Al1 C1 N1 Zr1 (P3m1) was studied in r²SCAN, where its cell volume equals 49.08 Å³ and its number of atoms in the cell equals 4.
Hf4 P1 Si1 (I422) was studied in r2SCAN+D3(BJ), where its conventional cell volume equals 213.4 Å³ and its number of formula units Z equals 2.
Within r²SCAN, Rb2 S4 Sb1 Sc1 (P2/m) is found to have a cell volume of 207.8 Å³ and a number of formula units Z of 1.
Ba2 O6 Ru1 Sn1 (Fm-3m) was studied in GGA-PBEsol, where its conventional cell volume equals 535.1 Å³ and its number of atoms in the cell equals 40.
Within SevenNet-l3i5 (machine-learned potential), F5 In2 Pd1 (P4/mmm) is found to have a unit cell volume (Z = 1) of 149.6 Å³ and a volume per atom of 18.70 Å³.
Within r²SCAN, Ni1 Pt2 V1 (I4/mmm) is found to have a cell volume (Z = 2) of 107.2 Å³.
Within GGA-PBEsol, Lu2 Se3 (R-3c) is found to have a unit cell volume (hexagonal axes) of 789.6 Å³, a number of atoms in the cell of 30 and a volume per atom of 26.32 Å³.
Within AM05, Cr1 Li1 O4 Rb1 (P63) is found to have a volume of the conventional unit cell (14 atoms) of 238.2 Å³.
Within r²SCAN, Os2 Sc3 Tl1 (P4/mmm) is found to have a cell volume (6 atoms) of 111.3 Å³.
Ge2ScBiSeTe4 (Cm) was studied in GGA-PBEsol, where its unit cell volume (Z = 2) equals 521.0 Å³.
Within GGA-PBEsol, Ca2LaAg2In7 (R-3m) is found to have a unit cell volume (hexagonal axes) of 876.6 Å³ and a number of atoms in the cell of 36.
Within GGA-PBE, I1 Lu3 S4 (Cc) is found to have a unit cell volume of 864.6 Å³, a number of atoms in the cell of 32 and a volume per atom of 27.02 Å³.